Simulation summary

compound & space group & theory & result \\
\hline
NiIr3 & No. 65 & DFT (r2SCAN) & shortest Ir–Ir distance 2.67 Å; first-neighbor distance r(Ni–Ir) 2.67 Å \\
Sr2IrAgAl4 & No. 38 & DFT (r2SCAN) & first-neighbor distance r(Ir–Al) 2.51 Å; first-neighbor distance r(Ag–Al) 2.65 Å; first-neighbor distance r(Sr–Ir) 3.08 Å; first-neighbor distance r(Sr–Ag) 3.15 Å \\
Ti5S4 & No. 87 & DFT (r2SCAN) & first-neighbor distance r(Ti–S) 2.46 Å \\
C15H15CuNO5 & P21 & r²SCAN+rVV10 & first-neighbor distance r(H–O) 0.98 Å; first-neighbor distance r(H–C) 1.08 Å; first-neighbor distance r(C–O) 1.25 Å; first-neighbor distance r(N–C) 1.29 Å; shortest C–C distance 1.38 Å; first-neighbor distance r(N–Cu) 1.90 Å \\
Cs8H5F3 & No. 166 & r²SCAN+rVV10 & first-neighbor distance r(Cs–F) 3.00 Å; first-neighbor distance r(Cs–H) 3.07 Å \\
SrAgIn & No. 62 & DFT (r2SCAN) & first-neighbor distance r(Ag–In) 2.91 Å; first-neighbor distance r(Sr–Ag) 3.30 Å \\
GeS2F12 & No. 58 & r²SCAN+rVV10 & first-neighbor distance r(S–F) 1.54 Å; first-neighbor distance r(Ge–F) 1.80 Å \\
C8H10N4O4S & P-1 & r²SCAN+rVV10 & shortest C–C distance 1.38 Å; first-neighbor distance r(C–S) 1.71 Å \\
Cs2ScTe3 & No. 63 & r²SCAN+rVV10 & first-neighbor distance r(Sc–Te) 2.70 Å; first-neighbor distance r(Cs–Te) 3.86 Å \\
SrCu6Sn2 & No. 123 & DFT (r2SCAN) & shortest Cu–Cu distance 2.52 Å; first-neighbor distance r(Cu–Sn) 2.61 Å; first-neighbor distance r(Sr–Sn) 3.41 Å \\
Mg2CuGe & No. 11 & DFT (r2SCAN) & first-neighbor distance r(Cu–Ge) 2.50 Å; first-neighbor distance r(Mg–Cu) 2.71 Å \\
Cs2PCl6 & No. 225 & r²SCAN+rVV10 & first-neighbor distance r(P–Cl) 2.29 Å; first-neighbor distance r(Cs–Cl) 3.57 Å \\